Computed values

LuPt₂Si₂ in I4/mmm / r²SCAN / energy above hull 62 meV/atom / cohesive energy 6.02 eV/atom / states at Fermi level 0.52 per eV per atom / unenhanced Sommerfeld coefficient 6.15 mJ/(mol K²) / density 12.34 g/cm³ / formation energy with spin-orbit coupling -0.999 eV/atom